Simulation summary

r2SCAN+rVV10 run on CsSbH2Br8 (P-1) finished: mean atomic volume = 32 A^3/atom
r2SCAN meta-GGA run on Mg14ZnSi (Amm2) finished: mean atomic volume = 21 A^3/atom
GGA-PBEsol run on CaGa2Po4 (I422) finished: mean atomic volume = 32 A^3/atom
r2SCAN meta-GGA run on Ni12GaAs3 (P4/mmm) finished: mean atomic volume = 11 A^3/atom